First-principles data

r²SCAN+rVV10 predicts that TiSnSe3 (space group P21/m) has a monolayer work function of 5.20 eV, a net magnetic moment of the monolayer of 0.11 μB per formula unit, a monolayer thickness between outermost atomic centers of 6.38 angstrom, an interlayer spacing in the crystal of 9.22 angstrom and a shortest interlayer contact of 3.72 angstrom.